| Compound | Space group | Case | Method | Remark | Result |
|---|---|---|---|---|---|
| ordered ScAl3As0.5P1.5 | Amm2, orthorhombic | - | PET-OMAD-S (machine-learned potential) | doubtful: it relaxed to a cell whose proportions differ from the given one's by over 8% | compression modulus 68 GPa |
| RbCmS4 | P4/nbm, tetragonal | - | r2SCAN+rVV10 | - | convex hull distance ΔE_hull 2 meV/atom; cohesive energy Ec 4.28 eV/atom; mass density 5.18 g/cm3; net magnetisation 0.00 μB per formula unit; formation energy per atom including spin-orbit coupling -1.387 eV/atom |
| Zn4Cd2MgO7 | Cm, monoclinic | (001) in-plane biaxial strain of -1% | GGA-PBEsol | without LO-TO splitting | highest-frequency Γ mode without LO–TO splitting 528 cm⁻¹ |
| C16H14CaO8 | C2/c | - | r2SCAN+rVV10 | - | elastic stiffness C11 30.6 GPa; elastic stiffness C12 9.9 GPa; elastic stiffness C13 14.3 GPa; elastic stiffness C22 22.4 GPa; elastic stiffness C23 9.2 GPa; elastic stiffness C33 37.8 GPa |
| HgCd2O3 | R-3m | - | r2SCAN with spin–orbit coupling | The undoped crystal's own electrons and holes change the coefficient by 10 μV/K or more up to 10¹⁹ per cm³ at 600 K and up to 10²⁰ at 900 K, and the second set's often at heavier doping and lower temperature too. Those values, of which some even have their sign reversed, hang on the gap, and on giving electrons and holes the same relaxation time. r2SCAN usually makes a gap too narrow. HSE06 gives these bands a gap of 1.35 eV | intrinsic σ/τ at 300 K 0.00062 ×10¹⁸ per Ω m s; intrinsic σ/τ at 600 K 0.14 ×10¹⁸ per Ω m s; intrinsic σ/τ at 900 K 1.0 ×10¹⁸ per Ω m s |
| Ga3Ru2La2 | P-1, triclinic | - | r2SCAN meta-GGA | - | ρλ product along the least favorable axis 28.3 ×10⁻¹⁶ Ω m² |
| CaCuSi4O10 | P4/ncc | (001) surface, ending in half a plane of Ca over CuO4, from the bulk band edges | r2SCAN meta-GGA | - | surface EA 2.59 eV |
| CoAsS4 | C2/m | - | r2SCAN+rVV10 | - | a 11.42 angstrom; unit cell dimension b 3.347 angstrom; c-axis lattice parameter 5.781 angstrom; mass density 4.000 g/cm3; ⟨dNN⟩ 2.268 angstrom; conventional unit cell angle β 100.1 deg |
| Rb3GeSe3 | C2/m | - | r2SCAN+rVV10 | - | convex hull distance ΔE_hull 0.0 meV/atom; cohesive energy Ec 3.27 eV/atom; mass density 3.95 g/cm3 |
| CaSr5 | Pmmn, orthorhombic | - | r2SCAN meta-GGA | - | D(EF) 0.87 per eV per atom |
| ordered CdSe0.25S0.75 | Pmn2_1, orthorhombic | point defect S_Cd, site 2a: 0 0.82 0.48 | HSE06 hybrid DFT | - | ε(2+/+) − Ev 0.31 eV; Ec − ε(2+/+) 1.74 eV; ε(+/0) − Ev 0.53 eV; Ec − ε(+/0) 1.52 eV; ε(0/-) − Ev 1.64 eV; Ec − ε(0/-) 0.41 eV |
| IrYP | P2_13, cubic | - | r2SCAN meta-GGA | - | formation energy per atom -1.36 eV/atom |
| cubic spinel Ga2ZnO4 | - | - | GGA-PBE | - | formation energy per atom -1.75 eV/atom |
| cubic YSb(100) on top of cubic GdSb(100) | - | - | r2SCAN+rVV10 | - | interface separation energy 1.50 J/m2; d_min (film–substrate) 3.10 angstrom; CPD -0.02 eV |
| NaReO4 | I41/a | - | r2SCAN meta-GGA | - | average QTAIM charge of Na 0.92 e; average QTAIM charge of Re 2.97 e; average QTAIM charge of O -0.97 e |
| TaTiCAs | P-6m2, hexagonal | - | r2SCAN meta-GGA | - | D(EF) 0.21 per eV per atom |
| cubic CaO(100) contacted by cubic ZrC(100), coincidence cell 2 | - | - | r2SCAN+rVV10 with HSE06 band edges | this method failed a lab check: a barrier's change between two metals on one substrate | Schottky barrier to the conduction band 2.80 eV; Schottky barrier to the valence band 2.51 eV |
| InCoFe2N | P4/mmm, tetragonal | - | r2SCAN meta-GGA | - | elastic stiffness C11 350 GPa; elastic stiffness C12 101 GPa; elastic stiffness C13 119 GPa; elastic stiffness C33 292 GPa; elastic stiffness C44 68.7 GPa; elastic stiffness C66 88.1 GPa |
| Zn5Au4Ag | P4/mmm, tetragonal | - | r2SCAN meta-GGA | - | DOS at EF with SOC 0.23 per eV per atom |
| AlFeCuO4 | C222_1, orthorhombic | - | r2SCAN+U | - | total magnetic moment per atom 0.00 Bohr magnetons per atom |
| OsBrCl4 | P-1, triclinic | - | r2SCAN+rVV10 shifted to the HSE06 gap | - | computed E_onset − Eg 0.06 eV; direct absorption onset at α = 10 μm⁻¹ 1.88 eV; α_direct at λ = 589 nm 20 per μm; theoretical maximum power conversion efficiency of a 0.5 μm thick solar cell from direct absorption 27.2 % |
| SrAuAl | P213 | - | r2SCAN meta-GGA | - | size of the Al NMR quadrupolar coupling CQ 13.0 MHz; highest zero-field quadrupole resonance frequency of the Al nuclei 3.90 MHz |
| Sn2GaMg9 | P4/mmm, tetragonal | - | r2SCAN meta-GGA | metallic, and in good metals electrons carry most of the heat | K/G 1.71; speed of longitudinal sound waves 4.98 km s⁻¹; shear sound velocity 2.85 km s⁻¹; vm 3.17 km s⁻¹; Debye temperature 339 K; minimum lattice thermal conductivity κ_min 0.77 W m⁻¹ K⁻¹ |
| Sn3Au2Sr2 | Cmcm, orthorhombic | - | r2SCAN meta-GGA | - | average QTAIM charge of Sr 1.39 e; average QTAIM charge of Au -0.84 e; average QTAIM charge of Sn -0.37 e |